First-principles data

According to r2SCAN+rVV10, Sc₃BSe₆ [P6₃/m, No. 176] has a density of 4.12 g/cm3, an E_hull (compound itself excluded from the hull) of 146 meV per atom and a cohesion energy of 4.90 eV atom⁻¹.
Measurements on MnTe (P63/mmc) find a cohesive energy of 585 kJ/mol (heats of formation). Measurements on MnTe (α, NiAs type, P63/mmc) find a density of 6.14 g/cm³ (from older lattice constants, X-ray lattice constants). At the DFT (r2SCAN) level, zinc-blende manganese telluride shows a density of 4.83 g/cm3, an E_hull (compound itself excluded from the hull) of 21 meV per atom and a cohesion energy of 3.34 eV atom⁻¹.
According to a learned potential, a-Al–Si–Ti–O (19.4 at.% Al, 15.4 at.% Si, 1.8 at.% Ti and 63.4 at.% O) has a density of 2.563 g/cm3, an atomic density of 75.060 atoms/nm³ and a mean cationic coordination number of 4.210.
At the r2SCAN+rVV10 level, Y4Te3Se2S2 [C2/m] shows a density of 5.08 g/cm3, an E_hull (compound itself excluded from the hull) of 13 meV per atom and a cohesion energy of 5.22 eV atom⁻¹.
At the DFT (r2SCAN) level, TiV8 [I4/mmm] shows a density of 6.05 g/cm3.
According to DFT (r2SCAN), Cr₄GaAgS₈ [F4̄3m, No. 216] has a density of 4.14 g/cm3, an E_hull (compound itself excluded from the hull) of -29 meV per atom and a cohesion energy of 4.05 eV atom⁻¹.
As measured, SnLi2S3 (monoclinic, C2/c) has a density of 3.507 g/cm³ (X-ray density). According to DFT (r2SCAN), SnLi₂S₃ [Cc, No. 9] has a density of 2.85 g/cm3, an E_hull (compound itself excluded from the hull) of -19 meV per atom and a cohesion energy of 3.60 eV atom⁻¹.
At the r2SCAN+rVV10 level, amorphous Ti71Pb20Nb9 oxide (remark: a learned potential made the glass) shows a density of 5.17 g/cm3.
According to DFT (r2SCAN), Fe₃MnB₅ [Cmcm, No. 63] has a density of 6.40 g/cm3, an E_hull (compound itself excluded from the hull) of 33 meV per atom, a cohesion energy of 5.62 eV atom⁻¹ and a density of states at the Fermi level of 0.31 per eV per atom.
According to r2SCANh, ZnAg₁₆Ca₇Se₁₆ [Cm, No. 8] (ISPIN = 1) has a density of 5.97 g/cm3.
At the DFT (r2SCAN) level, NiCoSi [Pnma, No. 62] shows a density of 7.58 g/cm3, an E_hull (compound itself excluded from the hull) of 6 meV per atom, a cohesion energy of 5.10 eV atom⁻¹ and a density of states at the Fermi level of 0.53 per eV per atom.
According to DFT (r2SCAN), TaGe₉ [Cmcm, No. 63] has a density of 6.63 g/cm3, an E_hull (compound itself excluded from the hull) of 176 meV per atom, a cohesion energy of 4.18 eV atom⁻¹ and a density of states at the Fermi level of 0.22 per eV per atom.
At the DFT (r2SCAN) level, Pt₃ScH [Pm3̄m, No. 221] shows a density of 15.84 g/cm3, an E_hull (compound itself excluded from the hull) of 108 meV per atom, a cohesion energy of 5.45 eV atom⁻¹ and a density of states at the Fermi level of 0.04 per eV per atom.
At the DFT (r2SCAN) level, TaAsO₅ [P4/nmm, No. 129] shows a density of 6.244 g/cm3, a cell parameter a of 6.713 Å and a cell length c of 3.965 Å.
According to r2SCAN+rVV10, a-Hf–Sc–Si–O–N (22.7 at.% Hf, 13.4 at.% Sc, 4.5 at.% Si, 29.7 at.% O and 29.7 at.% N) (remark: a learned potential made the glass) has a density of 7.39 g/cm3.
At the r2SCAN+rVV10 level, RhYLa₂O₆ [C2/c, No. 15] shows a density of 6.26 g/cm3, an E_hull (compound itself excluded from the hull) of 35 meV per atom and a cohesion energy of 6.68 eV atom⁻¹.
According to r2SCAN+rVV10, Hf₃AlS₆ [C2/m, No. 12] has a density of 6.42 g/cm3, an E_hull (compound itself excluded from the hull) of 93 meV per atom, a cohesion energy of 5.79 eV atom⁻¹ and a density of states at the Fermi level of 0.35 per eV per atom.
At the r2SCAN+rVV10 level, Cu5SeS4 [R-3m] shows a density of 5.00 g/cm3, an E_hull (compound itself excluded from the hull) of 21 meV per atom, a cohesion energy of 3.82 eV atom⁻¹ and a density of states at the Fermi level of 0.74 per eV per atom.
According to DFT (r2SCAN), Mn₃CaGe [I4/mmm, No. 139] has a density of 4.89 g/cm3, an E_hull (compound itself excluded from the hull) of 9 meV per atom, a cohesion energy of 3.49 eV atom⁻¹ and a density of states at the Fermi level of 0.29 per eV per atom.
According to r2SCAN+rVV10, amorphous In60Zn21Hf19 oxide (remark: a learned potential made the glass) has a density of 7.263 g/cm3, a Young's modulus of 105.346 GPa, a mean cationic coordination number ⟨CN⟩ of 5.475, an average nearest-neighbor bond length of 2.123 Å and a formation energy E_f of -2.172 eV atom⁻¹.
According to r2SCAN+U, NiHgO₂ [R3̄m, No. 166] has a density of 9.34 g/cm3.
According to DFT (PBEsol), Mo₅V₃Ti₂Sc₂B₈C₄ [Amm2, No. 38] has a density of 6.44 g/cm3, an E_hull (compound itself excluded from the hull) of 16 meV per atom and a density of states at the Fermi level of 0.46 per eV per atom.
At the r2SCAN+rVV10 level, ZnLi₄Ge₂Te₃S₄ [C2, No. 5] shows a density of 3.80 g/cm3, an E_hull (compound itself excluded from the hull) of 31 meV per atom and a cohesion energy of 3.40 eV atom⁻¹.
At the hybrid DFT (HSE06) level, TaAl₂KO₆ [R3̄, No. 148] shows a density of 5.105 g/cm3, an average nearest-neighbour interatomic distance of 1.906 Å, a cell parameter a of 5.352 Å, a cell length c of 14.56 Å and a ⟨d⟩ from the K site to its 6 NNs of 2.596 Å.